Calculated properties

La-Pt-Ga compound LaPtGa6 [P4/mmm] by r2SCAN → convex hull distance ΔE_hull 0.0 meV atom⁻¹, cohesion energy 3.98 eV/atom, electronic DOS g(E_F) 0.30 per eV per atom, γ_band 5.60 mJ/(mol K²), crystallographic density D_x 8.21 g/cm^3, ΔH_f (incl. SOC) -0.643 eV/atom